[HSE] NaBaAgSiO₄ [I4̄]: computed min. direct gap = 4.24 eV, computed E_gap with SO coupling = 3.37 eV
[HSE] La₃InO₆ [Cmc2₁]: computed min. direct gap = 4.47 eV, volumetric mass density = 6.37 g/cc, energy above the convex hull of competing phases = 21 meV atom⁻¹